With r2SCAN with HSE06 band edges, we obtain for a F_O center in InNbO4 (C2/m) (site 4i at 0.13 0 0.99) (remark: further charges may be stable) a zero-phonon line (ZPL) for hole capture at q = 0 of 3.99 eV, a relaxation energy for hole capture in charge state 0 of 0.64 eV, a ⟨ħω⟩ (h⁺ capture, initial q = 0) of 85 meV, a lower limit on the Huang–Rhys factor for hole capture by a center of charge 0 of 7.6 and a luminescence band maximum for radiative capture of a hole by the defect with charge 0 of 3.34 eV.